Computed values

According to HSE, EuMn2Sb2 [P3m1] has a unit cell volume (Z = 1) of 142.3 Å³ and a volume per atom of 28.46 Å³.
At the r²SCAN level, trigonal ScMg2CuO4 [P-3m1, trigonal] shows a unit cell volume of 97.76 Å³, a number of atoms in the cell of 8 and a volume per atom of 12.22 Å³.
According to r2SCAN+SOC, orthorhombic Ta5WC6 [C222, orthorhombic] has a unit cell volume of 329.1 Å³ and a number of atoms in the cell of 24.
According to rMS-RPBEl, tetragonal PdIr3Y4 [P4/mmm, tetragonal] has a unit cell volume of 162.5 Å³, a number of atoms in the cell of 8 and a volume per atom of 20.32 Å³.
According to SevenNet-l3i5 (machine-learned potential), post-perovskite calcium iridate has a unit cell volume (Z = 4) of 233.4 Å³ and a volume per atom of 11.67 Å³.
At the DFT-LDA level, rhombohedral SnPbI4 [R-3m, rhombohedral] shows a unit cell volume (hexagonal axes, 18 atoms) of 696.9 Å³ and a volume per atom of 38.72 Å³.
At the r2SCAN+rVV10 level, monoclinic Pa2Tl3NaS6 [C2/m, monoclinic] shows a unit cell volume (24 atoms) of 630.7 Å³ and a volume per atom of 26.28 Å³.
At the GGA-PBEsol level, orthorhombic PtCoFe2La2B4 [C222, orthorhombic] (remark: doubtful: it relaxed to a cell whose proportions differ from the given one's by over 8%) shows a unit cell volume (20 atoms) of 273.9 Å³.